First-principles data

Calculations on the sodium lithium antimonide NaLi2Sb (Fm-3m) with PET-OMat-S (machine-learned potential) yield an E_form of -0.58 eV/atom.
Calculations on Ba8Pt5 (Amm2) with r2SCAN yield an E_form of -0.73 eV/atom.
Calculations on intermetallic Ag2Au2In (C2/c) with r2SCAN yield an E_form of -0.13 eV/atom.
Calculations on intermetallic Gd2MgIr2 (Immm) with r2SCAN yield an E_form of -0.74 eV/atom.
Calculations on the magnesium indium tin nitride MgIn2SnN4 (Pmm2) with HSE06 yield an E_form of 0.00 eV/atom.
With r2SCAN, we obtain for intermetallic Y4AgGa3 (P-1) an E_form of -0.63 eV/atom.
Calculations on ordered Hf0.5Zr0.5Ga (I-4m2) with r2SCAN yield an E_form of -0.66 eV/atom.
With r2SCAN, we obtain for the silver lead oxide Ag2PbO2 (C2/c) an E_form of -0.63 eV/atom.
With r2SCAN, we obtain for the scandium tantalum nitride ScTaN2 (R3m) an E_form of -1.78 eV/atom.
With r2SCAN, we obtain for KInSi2O6 (C2/c) an E_form of -2.63 eV/atom.
With r2SCAN, we obtain for intermetallic CaMg2Pd2 (I4/mmm) an E_form of -0.57 eV/atom.
Calculations on intermetallic NiCo2Cd3 (P4/mmm) with PET-OMat-S (machine-learned potential) yield an E_form of 0.30 eV/atom.